DFT results

Calculations on Hf2Sn3Te10 (P-3m1) with r2SCAN+D3(BJ) yield a volume of the conventional unit cell of 481.3 Å³ and a number of atoms in the cell of 15.

Calculations on Al2Ti2O7 (C2/m) with DFT (PBEsol) yield a volume of the conventional unit cell (22 atoms) of 250.7 Å³ and a volume per atom of 11.40 Å³.